Simulation summary

r2SCAN gives Co13Ni3 [Amm2] a ρλ figure of merit along the worst transport axis of 10.4 ×10⁻¹⁶ Ω m² and a transport spin polarisation of 75 %.
r2SCAN+rVV10 predicts that K6IBr5 [C2/m] has a me* (DOS) of 0.38 m_0, a CB effective density of states at 300 K of 5.8e+18 cm⁻³, an energy of the next conduction band above the lowest one of 1.71 eV, a hole effective mass of 6.2 m_0, a m*_DOS,h of 5.8 m_0 and an effective density of states in the valence band at 300 K of 3.5e+20 cm⁻³.
r2SCAN predicts that LaPt2CuGa [I-4m2] has a La 5d electron count per atom (filled states) of 2.0, a centroid of the occupied La 5d PDOS (EF = 0) of -3.05 eV, a La 4f electron count per atom (filled states) of 0.2, a centroid of the occupied La 4f PDOS (EF = 0) of -2.38 eV, a Pt 5d electron count per atom (filled states) of 9.0 and a centroid of the occupied Pt 5d PDOS (EF = 0) of -3.54 eV.
HSE06 predicts that CuInS2(110) on an AlInP2(100) [zincblende (110)] substrate (remark: not checked against measurements) has a valence band offset ΔEv (positive if lower in the substrate) of -0.02 eV and a conduction band offset ΔEc (positive if lower in the substrate) of -1.01 eV.
r2SCAN predicts that Ca3Au [P21/m] has a formation enthalpy of -0.46 eV/atom.
r2SCAN predicts that Ba3P3N7 [P2/c] has a maximum polar LO phonon wavenumber of 1150 cm^-1.
r2SCAN with HSE06 band edges gives O vacancy in Ba2InTaO6 [Fm-3m] (remark: further charges may be stable) a (+2/+1) double donor level above the valence band of 2.98 eV, a (+2/+1) double donor level below the conduction band of 2.90 eV, a (+1/0) donor level above the valence band of 3.07 eV, a (+1/0) donor level below the conduction band of 2.81 eV, a (0/-1) acceptor level above the valence band of 5.12 eV and a (0/-1) acceptor level below the conduction band of 0.76 eV.
HSE06 + spin-orbit coupling predicts that Sr3InP3 [Pnma] has a S (undoped, 900 K) of -518 uV/K.
r2SCAN + spin-orbit coupling predicts that free carriers (electrons) in tin(IV) fluoride [I4/mmm] has a maximum power factor divided by relaxation time at 300 K of 3.2 ×10¹⁰ W/(m K² s), a maximum power factor divided by relaxation time at 600 K of 8.8 ×10¹⁰ W/(m K² s) and a maximum power factor divided by relaxation time at 900 K of 16 ×10¹⁰ W/(m K² s).
r2SCAN+U shifted to the HSE06 gap predicts that Zn2VWO6 [P21/c] has a calculated absorption onset energy minus bandgap of 0.26 eV, an α_dir(589 nm) of 2.8 per μm and a maximum theoretical PV efficiency for a 0.5-micrometer-thick absorber (direct absorption only) of 25.2 %.
SevenNet-l3i5 (machine-learned potential) predicts that BaOsGeO6 [P312] has a bulk modulus B0 of 91 GPa.
r2SCAN gives a neutral Sn-on-Cu antisite in Ni6AuCu2Sn3 [I4/mmm] (24-atom cell) a N(E) within ~0.4 eV of EF of 0.492 states/eV per atom.